Simulation summary

We ran PBEsol on Hg8SSe7 in P3m1 and found that its C44 is 11.85 GPa, its Poisson's ratio (Voigt–Reuss–Hill average) is 0.376, its polycrystalline P-wave velocity is 2.972 km/s, its polycrystalline shear wave velocity is 1.325 km/s and its elastic Debye temperature θ_D is 145.8 K.
When the (110) surface of CuMnCrO4 in Imma (ending in MnCrO2 over 2 O, from the bulk band edges) is calculated with HSE06, the conduction band minimum below the vacuum level is 4.59 eV.
When hole-type charge carriers in Ag2Al2Te3Se in C2 is calculated with r²SCAN+SOC, the Seebeck coefficient (1e+18 cm⁻³ doping, 600 K) is 578 μV/K, the Seebeck coefficient (1e+19 cm⁻³ doping, 600 K) is 384 μV/K, the Seebeck coefficient (1e+20 cm⁻³ doping, 600 K) is 216 μV/K and the Seebeck coefficient (1e+21 cm⁻³ doping, 600 K) is 101 μV/K.
We ran r²SCAN+rVV10 on La4SnAs2Se in P2/m and found that its bulk modulus K is 65 GPa.
We ran r2SCAN on Mn2Co3Tl in Cmmm and found that its density is 10.05 g/cm^3, its mean nearest-neighbour distance is 2.532 Å, its lattice parameter a is 4.177 Å, its length of lattice vector b is 12.43 Å, its unit-cell edge length c is 3.126 Å and its avg. NN distance at the Tl site (14 neighbors) is 2.802 Å.
When Sc8CoAu2 in C2/m is calculated with r2SCAN, the mean combined spin moment of each Co atom and the polarization it induces is 0.96 μB.
We ran PBEsol on AgCu3Au3In in P-6m2 (superlattice with a 1 + 1 repeat) and found that its volume is 15.5 Å^3/atom.
We ran HSE06 on SnNi3Ge2 in P6/mmm and found that its lowest zone-center optical phonon frequency (negative if imaginary) is 68.34 cm-1.